Compound; Symmetry; System; observed; Functional; Remark; Result
AgMg₂InS₄; No. 121; Li incorporated on the Mg sublattice, under the most favorable growth conditions for the defect; -; r2SCAN with HSE06 band edges; further charges may be stable; defect formation enthalpy with the Fermi energy at midgap 0.37 eV
Sc impurity at the Ni site of the NiGe(010)/Ge(001) heterointerface; -; at a coverage of 1.55 × 10¹⁴ atoms cm⁻²; -; HSE06; "another sort of site lies lower; a lone dopant may differ; an idealized interface; the same calculation in r2SCAN failed its lab check"; energy to transfer the dopant from the NiGe interior to the interface -1.45 eV
CdS₀.₇₅Te₀.₂₅; No. 186; disordered solid solution; -; HSE06; -; calculated energy gap 1.72 eV
ZnTeO4; P2/c; (11-1) surface; -; r2SCAN+rVV10; -; E_surf 1.05 J m⁻²
Ga2Si2O7; P-1; -; -; HSE06; -; calculated minimum direct band gap 6.02 eV
Cd(OH)Br; No. 186; -; -; r2SCAN+rVV10 shifted to the HSE06 gap; -; "absorption threshold for vertical transitions at α = 1 μm⁻¹ 3.07 eV; calculated offset of the absorption onset above the band gap 0.17 eV; absorption threshold for vertical transitions at α = 10 μm⁻¹ 4.93 eV; direct absorption coefficient at 589 nm 0.00 per μm; ideal PCE at 0.5 μm absorber thickness (direct transitions only) 3.7 %"
WFeRuIr; No. 47; -; -; r2SCAN; -; "real relative permittivity (n² − k²) at 633 nm 2.0; ε_2 at 633 nm 40"
Sc₃CBi; No. 221; -; -; r2SCAN; -; "L* value 66; a* 3; colour coordinate b* 5; colour coordinate C* (CIELAB) 6"
zinc oxide–Mg₀.₂₅Cd₀.₀₆₂₅Zn₀.₆₈₇₅O heterointerface grown on ZnO(101̄0); -; -; -; HSE06+SOC; this method failed a lab check: barrier for holes; VBO (ZnO relative to Mg₀.₂₅Cd₀.₀₆₂₅Zn₀.₆₈₇₅O) 0.230 eV
CoPd₂; No. 139; -; -; r2SCAN+SOC; -; spin-only saturation magnetization μ₀M_s 0.78 T
rhombohedral KErS₂(101̄4) on a hexagonal molybdenum ditelluride (0001) substrate, lattice match 2; -; -; -; r2SCAN+rVV10 with HSE06 band edges; 4f levels left out; "VBO (KErS₂ relative to MoTe₂) -0.313 eV; CBO (KErS₂ relative to MoTe₂) 1.68 eV"
Cs₂K₃AuP₂; No. 194; -; -; r2SCAN+rVV10 shifted to the HSE06 gap; -; "calculated offset of the absorption onset above the band gap 0.48 eV; absorption threshold for vertical transitions at α = 10 μm⁻¹ 1.76 eV; direct absorption coefficient at 589 nm 25 per μm; ideal PCE at 0.5 μm absorber thickness (direct transitions only) 20.6 %"
BaHf2O5; C2/m; -; -; r2SCAN; -; "Δa/a (%) per 1% ΔV/V 0.33; relative change in lattice constant b (%) for a volume expansion of 1% 0.15; linear strain along c (%) per 1% increase in volume 0.48"
TiPtGe₂; No. 26; uniaxial strain ∥ [010]: -1.5%; -; PBEsol; -; "longest Ge bond length in the first coordination shell 2.897 Å; ⟨ε_⊥⟩ 0.705 %"
melt-quenched amorphous Al–Ti–Zr–O (21.8 at.% Al, 10.7 at.% Ti, 4.4 at.% Zr and 63 at.% O); -; -; -; r2SCAN+rVV10; "a learned potential made the glass; this method failed its lab check; its conductivities tend to be low"; "100 K thermal conductivity by the Allen-Feldman (AF) method 0.518 W m-1 K-1; 150 K thermal conductivity by the Allen-Feldman (AF) method 0.799 W m-1 K-1; 200 K thermal conductivity by the Allen-Feldman (AF) method 1.02 W m-1 K-1; 250 K thermal conductivity by the Allen-Feldman (AF) method 1.18 W m-1 K-1; 400 K thermal conductivity by the Allen-Feldman (AF) method 1.44 W m-1 K-1; 500 K thermal conductivity by the Allen-Feldman (AF) method 1.53 W m-1 K-1"
YPdGe₂; No. 71; -; -; r2SCAN; -; ΔH_f -0.80 eV/atom
La₂SbS₅; No. 55; -; -; r2SCAN; -; "plasma frequency 1.89 eV; RMS Fermi velocity 3.90 ×10⁵ m/s; electrical resistivity times electron MFP 59.0 ×10⁻¹⁶ Ω m²; minimum plasma energy ħω_p 1.23 eV; maximum Drude plasma frequency 2.63 eV; resistivity–mean free path product along the best axis 28.7 ×10⁻¹⁶ Ω m²"
Zr₂TiCu; No. 123; +2% (100) biaxial strain; -; r2SCAN; -; frequency of the lowest Γ-point optical mode (negative values denote imaginary frequencies) 108.9 cm^-1
Mn₄FeO₈; No. 12; -; -; r2SCAN; -; site-averaged Fe spin moment (incl. induced contributions) 4.82 μB
Ti₂IrSi₂; No. 127; -; -; r2SCAN; -; "stiffness matrix element C11 400 GPa; stiffness matrix element C12 148 GPa; stiffness matrix element C13 105 GPa; stiffness matrix element C33 278 GPa; stiffness matrix element C44 127 GPa; stiffness matrix element C66 148 GPa"
Na₂CuZnF₆; No. 14; -; -; r2SCAN+U; -; "average QTAIM atomic volume of Na 8.1 Å³; average QTAIM atomic volume of Cu 8.7 Å³; average QTAIM atomic volume of Zn 8.4 Å³; average QTAIM atomic volume of F 13.7 Å³"
Sr2NiAs3; Fmmm; -; -; r2SCAN; -; "average Bader charge of Sr 1.43 e; average Bader charge of Ni -0.29 e; average Bader charge of As -0.86 e"
beta-Fe₂O₃; -; -; Fe2O3 (hematite, R-3c): density 5.26 g/cm³ (specific gravity); r2SCAN+U; -; "energy above the convex hull 39 meV/atom; crystal density 5.07 g cm⁻³"
AlCrSbO₆; No. 102; -; -; r2SCAN+U and HSE06; -; "max. longitudinal piezo coefficient e 0.10 C/m2; longitudinal d_max 0.4 pC/N; max. piezo charge constant d (shear mode) 0.8 pC/N; hydrostatic charge coefficient d_h (absolute value) 0.0 pC/N; max. longitudinal piezo voltage constant g 2.5 mV m/N; maximum thickness-mode electromechanical coupling coefficient k_t² 0.0 %"
CaMgGe; No. 62; -; -; r2SCAN+SOC; The undoped crystal's own electrons and holes change the coefficient by 10 μV/K or more up to 10¹⁸ per cm³ at 300 K, up to 10¹⁹ at 600 K and up to 10²⁰ at 900 K, and the second set's often at heavier doping and lower temperature too. Those values, of which some even have their sign reversed, hang on the gap, and on giving electrons and holes the same relaxation time. r2SCAN usually makes a gap too narrow. HSE06 gives these bands a gap of 0.27 eV; "Seebeck coefficient at zero doping and T = 600 K -14 μV/K; Seebeck coefficient at zero doping and T = 900 K -26 μV/K"
ZnC₆H₂O₄N₂·2H₂O; No. 2; vacant N site; -; HSE06; -; "acceptor level (0/-) above E_v 2.35 eV; acceptor level (0/-) below E_c 1.25 eV"
InB₃P₃Sb; No. 156; -; -; r2SCAN+rVV10; -; volume per atom 16.2 Å^3/atom
ScHf₃Zr₄N₈; No. 166; -; -; r2SCAN; -; "closest Hf–N contact distance 2.24 Å; closest Sc–N contact distance 2.25 Å; closest Zr–N contact distance 2.30 Å"
TiPdAl; No. 194; (101̄0) facet, 3.8 Å thick film; -; r2SCAN; -; E_surf 2.00 J m⁻²
WMoRuRh; No. 123; superlattice, 2/2 stacking; -; TM; -; D(E) averaged from about 0.4 eV below to about 0.4 eV above E_F 0.808 states/eV per atom
RhPt₆Sb; No. 123; -; -; r2SCAN; -; "Sb 5p orbital occupancy per atom 3.1; occupied Sb 5p band center relative to the Fermi level -5.83 eV"
Li₂IrIn₈; No. 123; -; -; r2SCAN; -; volume per atom 22.5 Å^3/atom